Crystal	Space group	Theory	Remark	Result
BaPtAs	P213	PET-OMat-S (machine-learned potential)	-	unit cell volume (Z = 4) 318.7 Å³
HfZrTi2Se8	C222	r²SCAN	-	unit cell volume 600.1 Å³; number of formula units Z 2; volume per atom 25.00 Å³
SnZrSr2O6	Pmm2, #25	MACE-MPA-0+D3(BJ) (machine-learned potential)	-	unit cell volume (Z = 1) 140.7 Å³
ordered CdSe0.75Te0.25	Pmm2, #25	Stillinger-Weber (force field)	-	unit cell volume 233.3 Å³; number of atoms in the cell 8; volume per atom 29.16 Å³
TlHHfF6	P1	SevenNet-0 (machine-learned potential)	-	unit cell volume 166.1 Å³; number of atoms in the cell 9
SrCaSn2S4	P2/m	r²SCAN	-	unit cell volume 203.2 Å³; number of atoms in the cell 8
AcCsGeTe4	P2_1, #4	r²SCAN+rVV10	-	unit cell volume (Z = 2) 561.5 Å³; volume per atom 40.11 Å³
HgLaCsI6	C2, #5	r²SCAN+rVV10	-	unit cell volume (18 atoms) 900.4 Å³; volume per atom 50.02 Å³
AlNaS2	I-4m2, #119	PBEsol	-	unit cell volume (Z = 2) 160.2 Å³
A15 Ti3Ir	Pm-3n	r²SCAN	-	unit cell volume 124.7 Å³; number of atoms in the cell 8
Ta3ZnB8	P6/mmm, #191	HISS+SOC	-	unit cell volume 109.4 Å³; number of atoms in the cell 12
NiHfSi4	R-3m, #166	PBEsol	-	unit cell volume (hexagonal axes, Z = 3) 274.0 Å³
2H-zinc monosulfide	-	PET-OMat-S (machine-learned potential)	-	unit cell volume (Z = 2) 80.91 Å³
Sc2InN3	C2/m	PET-MAD-S 1.6 (machine-learned potential)	-	unit cell volume (Z = 4) 282.2 Å³
HfSc4N4	R-3m, #166	r²SCAN+rVV10	-	unit cell volume (hexagonal axes, Z = 3) 346.7 Å³; volume per atom 12.84 Å³
Cu8GeSe6	Cc	r²SCAN	-	unit cell volume (60 atoms) 1105 Å³; volume per atom 18.42 Å³
TiZnCu2S4	I-4, #82	HSE06	-	unit cell volume (Z = 2) 308.0 Å³
Nb2CN	Fd-3m	PET-OMat-S (machine-learned potential)	-	unit cell volume (64 atoms) 724.8 Å³; volume per atom 11.33 Å³
orthorhombic perovskite lanthanum yttriate	-	PBE	-	unit cell volume (Z = 4) 309.3 Å³; volume per atom 15.47 Å³
Cu2Mg2Ba3As4	P-3m1, #164	HSE06	-	unit cell volume (Z = 1) 285.8 Å³
Sc3Rh2Ag	P4/mmm	MACE-MPA-0 (machine-learned potential)	-	unit cell volume 108.1 Å³; number of atoms in the cell 6
Ag2Au3	I4/mmm, #139	r²SCAN	-	unit cell volume (Z = 2) 174.1 Å³; volume per atom 17.41 Å³
indium monoiodide	Pm-3m, #221	PET-MAD-S 1.6 (machine-learned potential)	-	unit cell volume 75.46 Å³; number of formula units Z 1
Au2Cu3	Immm	PBEsol	-	unit cell volume 137.4 Å³; number of atoms in the cell 10
Ga3W2Ti3H	P6_3/mcm, #193	PBE	-	unit cell volume 260.8 Å³; number of atoms in the cell 18; volume per atom 14.49 Å³
Mn4BeSe2Te3	Cm, #8	r²SCAN+rVV10	not the ground state	unit cell volume 542.9 Å³; number of formula units Z 2; volume per atom 27.15 Å³
Al3Cu2NiTi2Hf	Amm2, #38	r²SCAN	-	unit cell volume 268.0 Å³; number of atoms in the cell 18
Cd3Ir3Th2La	Amm2, #38	PET-OMat-S (machine-learned potential)	-	unit cell volume 413.7 Å³; number of formula units Z 2
SnZnBa2	P2_1/m, #11	PBEsol	-	unit cell volume (Z = 2) 288.1 Å³
magnesium fluoroborate	P2_1, #4	r²SCAN	-	unit cell volume (22 atoms) 283.1 Å³
NbAlO3	C2/m, #12	r²SCAN	-	unit cell volume (60 atoms) 621.0 Å³; volume per atom 10.35 Å³
Nb2Ni4Al3Ge3	I4/mmm	HSE06	-	unit cell volume 320.5 Å³; number of atoms in the cell 24; volume per atom 13.35 Å³